First-principles data

According to r2SCAN meta-GGA, tetragonal HfMoP (I4/mmm) has an enthalpy of formation of -0.82 eV/atom.
According to evGW0 from PBE, orthorhombic IrPSe (Pca2_1) has a minimum direct band gap (evGW0) of 2.59 eV.